Simulation summary

## rhombohedral Sc4Pd2AuIn (R-3m)
r²SCAN results
unit-cell volume (hexagonal axes, Z = 3): 465.1 Å³
volume per atom: 19.38 Å³

## YZr2N3 (P-3m1)
r²SCAN results
unit-cell volume (6 atoms): 76.61 Å³